Simulation summary

[PET-OMat-S (machine-learned potential)] La2NdYPd4 in Cm: unit cell volume (Z = 2) = 395.2 Å³
[PET-OMAD-S (machine-learned potential)] Al₅InP₆ in P31m, #157: unit cell volume (Z = 1) = 254.4 Å³, volume per atom = 21.20 Å³
[PBE+D3(BJ)] beta-NaFeO2-type ZnGeN₂: cell volume = 185.5 Å³, number of formula units Z = 4
[r²SCAN] Mo₈ZnSb in P4mm, #99: conventional cell volume = 160.2 Å³, number of formula units Z = 1
[r²SCAN] Sc₄CoPd₂Zn in R-3m, #166: cell volume (hexagonal axes, 24 atoms) = 415.7 Å³
[r²SCAN] Rh₂ZrAl in Fm-3m, #225: unit cell volume (16 atoms) = 249.9 Å³, volume per atom = 15.62 Å³
[PBE] Ru₂RhNi in P3m1, #156: cell volume V (Z = 1) = 53.01 Å³
[r²SCAN] K2PbHfTe4 in P2/m: unit cell volume (8 atoms) = 282.6 Å³
[r²SCAN] GdAlO₂ in P-3, #147: volume of the unit cell = 913.0 Å³, number of formula units Z = 18, volume per atom = 12.68 Å³
[PBEsol] GeNbSi₂C₃Sn in Cm, #8: unit cell volume (Z = 2) = 241.8 Å³
[PBEsol] Sr₂MoO₄ in Fmmm, #69: cell volume V = 386.7 Å³, number of atoms in the cell = 28
[PBEsol+U] Ti₂SnO₆ in C222, #21: unit cell volume = 380.3 Å³, number of formula units Z = 2
[PBEsol] Ag₅AuIn₂ in I4/mmm, #139: volume of the conventional unit cell (Z = 2) = 284.2 Å³, volume per atom = 17.76 Å³
[HSE06] CaPbSeS in P4mm, #99: unit cell volume = 212.2 Å³, number of formula units Z = 2, volume per atom = 26.52 Å³
[PBEsol] ilmenite-type SnTiO₃: cell volume V (hexagonal axes) = 458.7 Å³, number of formula units Z = 6
[PET-OMAD-S (machine-learned potential)] BaBi in P-6m2: unit cell volume (4 atoms) = 175.3 Å³, volume per atom = 43.82 Å³